With r²SCAN, we obtain for Zr3Ru12AlC4 (Cmmm) a volume of 13.3 Å³ per atom. Calculations on CuIn5La6 (No. 65) with r²SCAN yield a nearest neighbours (La–Cu) of 3.28 Å and a nearest neighbours (La–In) of 3.35 Å. With r²SCAN, we obtain for Ag2Ga3Sc2 (No. 63) a states at the Fermi level of 0.57 per eV per atom. Calculations on GaPd12Sb3 (No. 123) with r²SCAN yield a states at Fermi level with spin-orbit coupling of 0.47 per eV per atom. Calculations on Au2La2Pd15 (No. 166) with r²SCAN yield a volume of 17.4 Å³ per atom. With r²SCAN, we obtain for PtS (No. 84) a distance to the next valence band of 0.00 eV. Calculations on BaCa2Na3P2Sb (No. 38) with r²SCAN yield a density of 3.269 g/cm³, a mean distance to the nearest neighbour of 2.988 Å, a lattice constant a of 4.576 Å, a lattice constant b of 13.64 Å, a lattice constant c of 7.651 Å and a mean distance from Ba to its 15 nearest neighbours of 3.630 Å. Calculations on Pb2VO(AsO4)2 (P21/c) with HSE yield a sizes of the largest moments within atomic spheres (V) of 0.73 μB. Calculations on NbVMoRu (P4mm) with r²SCAN yield an electrons per atom (filled shells, Nb 4d) of 4.1, a band centre from the Fermi level (filled shells, Nb 4d) of -2.96 eV, an electrons per atom (filled shells, V 3d) of 3.8, a band centre from the Fermi level (filled shells, V 3d) of -2.27 eV, an electrons per atom (filled shells, Mo 4d) of 5.3 and a band centre from the Fermi level (filled shells, Mo 4d) of -2.49 eV. With r²SCAN, we obtain for SiTe4Zn2 (No. 121) a density of 5.20 g/cm³, an energy above competing phases of 17 meV/atom and a cohesive energy of 2.74 eV/atom. With a calculation of effective masses (r2SCAN on HSE06's structure, without spin-orbit coupling), we obtain for corundum-type Mg4Ta2O9 (P-3c1) a holes' distance to the next band at their edge of 0.09 eV. With r²SCAN, we obtain for Heusler InPd2Ti a volume of 16.4 Å³ per atom. Calculations on ZrAsF (P213) with r2SCAN+rVV10 yield a density of 5.76 g/cm³, an energy above competing phases of 341 meV/atom and a cohesive energy of 5.37 eV/atom. With r2SCAN+rVV10, we obtain for ordered Mg0.5Hg0.5O (No. 166) a density of 8.12 g/cm³ and a cohesive energy of 3.80 eV/atom. With r²SCAN, we obtain for the (110) surface of UIn3 (Pm-3m) (ending in half a plane of In over UIn) a tensile surface stress averaged over directions of 0.1 N/m. Calculations on C6Ta5Zr (No. 12) with r²SCAN yield a states at the Fermi level of 0.30 per eV per atom.